Calculated properties

Calculations on the (0001) GaLiSi$_2$SeS surface (P$\bar{3}$m1, #164) with r2SCAN+rVV10 yield a surface formation energy of 0.13 J/m^2.
Calculations on the (10$\bar{1}$0) four-layer hexagonal barium ruthenate surface (half a layer of Ba$_2$O$_2$ termination above 2 O) with DFT (r2SCAN) yield a surface formation energy of 0.97 J/m^2.
Calculations on the (01-12) surface of CsRb2TlAt4 (R-3m) with r2SCAN+rVV10 yield a surface formation energy of 0.22 J/m^2.
Calculations on the (112) BaLi$_2$GeO$_4$ surface (I$\bar{4}$2m, #121) with r2SCAN+rVV10 yield a surface formation energy of 0.98 J/m^2.
With DFT (r2SCAN), we obtain for the (10-10) surface of Zr6CoBi2 (P-62m) (no spin) a surface formation energy of 1.32 J/m^2.
With hybrid DFT (HSE06), we obtain for the (110) AlNiPdRh surface (F$\bar{4}$3m, #216) (6.3 Å thin film) (remark: doubtful: it includes the strain energy of another functional's geometry) a surface formation energy of 1.33 J/m^2.
Calculations on the (211) SnCdAg$_2$Te$_4$ surface (I$\bar{4}$2m, #121) with r2SCAN+rVV10 yield a surface formation energy of 0.43 J/m^2.
Calculations on the (20$\bar{3}$) Ni$_5$Mg$_2$B$_4$ surface (C2/m, #12) (spin-paired calculation) with DFT (r2SCAN) (remark: perhaps lowered by a distortion) yield a surface formation energy of 1.49 J/m^2.
Calculations on the (100) surface of BaSi2O5 (Pnma) (ending in Ba over 2 O) with DFT (r2SCAN) yield a surface formation energy of 0.53 J/m^2.
Calculations on the (100) MgY$_2$Se$_4$ spinel surface with r2SCAN+rVV10 (remark: may be polar) yield a surface formation energy of 0.83 J/m^2.
Calculations on the (110) surface of UO$_3$ (uranium(VI) oxide) (I4$_1$/amd, #141) with DFT (r2SCAN) (remark: perhaps lowered by a distortion) yield a surface formation energy of 0.67 J/m^2.
Calculations on the (001) surface of ferrobustamite (FeCa$_5$Si$_6$O$_{18}$) (Si termination above 2 O) with r2SCAN+U yield a surface formation energy of 1.40 J/m^2.
Calculations on the (0001) surface of Hf2Al3C4 (P63/mmc) with DFT (r2SCAN) yield a surface formation energy of 1.69 J/m^2.
Calculations on the (100) surface of dimorphite (tetraarsenic trisulfide) with r2SCAN+D4 yield a surface formation energy of 0.14 J/m^2.
With r2SCAN+rVV10, we obtain for the (01$\bar{1}$8) TlO$_2$H surface (R3m, #160) (remark: may be polar) a surface formation energy of 0.79 J/m^2.
With DFT (r2SCAN), we obtain for the (100) Sn$_2$Cs$_2$Se$_3$ surface (P2$_1$3, #198) a surface formation energy of 0.10 J/m^2.
Calculations on the (110) zinc-blende GeSi surface with r2SCAN+rVV10 yield a surface formation energy of 1.58 J/m^2.
Calculations on the (20$\bar{3}$) MoHfSb$_4$ surface (Cm, #8) with DFT (r2SCAN) yield a surface formation energy of 0.93 J/m^2.
With DFT (r2SCAN), we obtain for the (103) surface of ThCr2Si2-type LaCo2Si2 (I4/mmm) a surface formation energy of 1.40 J/m^2.
With r2SCAN+rVV10, we obtain for the (001) cotunnite-type lead(II) bromide surface (Br termination above Pb) a surface formation energy of 0.23 J/m^2.
With DFT (r2SCAN), we obtain for the (10$\bar{1}$0) D019 GaFe$_3$ surface (FeGa termination above 2 Fe) a surface formation energy of 1.75 J/m^2.
Calculations on the (110) surface of ScNi2Ge (Fm-3m) (no spin) with DFT (r2SCAN) yield a surface formation energy of 1.29 J/m^2.
Calculations on the (100) Li$_2$KBO$_3$ surface (Pnma, #62) (K termination above O) with DFT (r2SCAN) yield a surface formation energy of 0.68 J/m^2.
With hybrid DFT (HSE06), we obtain for the (110) VZr$_2$N$_2$ surface (C2/m, #12) (16.4 Å thin film) (remark: doubtful: it includes the strain energy of another functional's geometry) a surface formation energy of 2.74 J/m^2.